Computed values

Compound & Space group & Theory & Remark & Result \\
\hline
Zr$_4$Sb$_2$H & I4/mmm & r²SCAN & - & net moment 0.00 μB/formula unit \\
CoFeAs & F$\bar{4}$3m & MS-B86bl & - & magnetic moment 1.18 μB per formula unit \\
B$_2$Cu$_2$S$_5$Zn & P1 & HSEsol & - & total spin moment per formula unit 0.00 μB \\
CoAu4Mg3 & I4/mmm & PBEsol & another spin order may be lower & net moment 1.61 μB per formula unit \\
WMn & Cmmm & LDA & another spin order may be lower & net magnetic moment per formula unit 1.14 μB \\
CaNi$_2$P$_2$ & I4/mmm & r²SCAN & - & net magnetic moment 0.00 μB per formula unit \\
KBrCl$_2$ & Pnma & r2SCAN+rVV10 & - & magnetic moment 0.00 μB per formula unit \\
nickeline (NiAs) & P6$_3$/mmc & r²SCAN & - & total magnetic moment per formula unit 0.00 μB \\
K$_3$Tl$_2$Cl$_5$ & P4/mmm & r2SCAN+rVV10 & - & net moment per formula unit 0.00 μB \\
Co2Pd3Zn4 & P4/nmm & r²SCAN & the magnetic order is undecided & net moment 3.66 μB per formula unit \\
YbOBr & P4/nmm & r2SCAN+rVV10 & the magnetic order is undecided & total magnetic moment per formula unit 1.00 μB \\
Nb$_2$CN & I$\bar{4}$2m & r²SCAN & - & magnetic moment 0.00 μB/formula unit \\
AcVO$_4$ & P2$_1$/c & r2SCAN+rVV10 & - & total magnetic moment per formula unit 0.00 μB \\
La$_4$C$_9$ & I$\bar{4}$3d & r2SCAN+rVV10 & - & net magnetic moment 0.00 μB/formula unit \\
Rb$_3$Ag$_2$PdF$_9$ & P$\bar{3}$m1 & r²SCAN & - & net magnetic moment per formula unit 0.00 μB \\
La7Ti4OsO21 & P-3c1 & r2SCAN+U & - & total spin moment 0.00 μB/formula unit \\
MnCu$_2$ & Fd$\bar{3}$m & PBE & - & net moment 0.00 μB/formula unit \\
Li4IrO4 & I4/m & r²SCAN & - & total spin moment per formula unit 0.00 μB \\
RaLaMgRuO$_6$ & I$\bar{4}$ & r²SCAN & - & net moment per formula unit 0.00 μB \\
Mn3Fe5 & Cmm2 & LDA (VWN) & another spin order may be lower & magnetic moment per formula unit 12.24 μB \\
RbSbF6 & R-3 & r2SCAN+rVV10 & - & net magnetic moment per formula unit 0.00 μB \\
K$_2$ZnO$_2$ & Ibam & r²SCAN & - & total spin moment per formula unit 0.00 μB \\
Hf$_3$AsN$_3$ & P$\bar{3}$1m & HSE06 & - & net moment 0.00 μB per formula unit \\
Fe$_7$Ni & Pmmm & LDA & another spin order may be lower & total magnetic moment per formula unit 17.23 μB \\